Sc$_{4}$Ru$_{3}$Ga [R$\bar{3}$m, no. 166] by r²SCAN+rVV10 => a-axis plasma energy ħω_p 3.94 eV, plasma energy along the b direction 3.94 eV, ħω_p,c 3.79 eV, largest plasma energy ħω_p along any direction 3.94 eV
SrHgSn [P6$_{3}$mc, no. 186] by r²SCAN+rVV10 => a-axis plasma energy ħω_p 1.58 eV, plasma energy along the b direction 1.58 eV, ħω_p,c 1.09 eV, largest plasma energy ħω_p along any direction 1.58 eV
Cu$_{3}$GeH [Pm$\bar{3}$m, no. 221] by r²SCAN+rVV10 => a-axis plasma energy ħω_p 7.70 eV, plasma energy along the b direction 7.70 eV, ħω_p,c 7.70 eV, largest plasma energy ħω_p along any direction 7.70 eV